Calculated properties

Tl₂SnCd₂Te₄ in C2/m was studied in r2SCAN meta-GGA, where its lowest optical phonon at the zone centre (negative if imaginary) equals 22.16 cm⁻¹.
Within r²SCAN+rVV10, Sb4Te3 in R-3m is found to have a density of 6.41 g/cm³, an energy above competing phases of 6 meV/atom, a cohesive energy of 2.76 eV/atom and a states at Fermi level of 0.03 per eV per atom.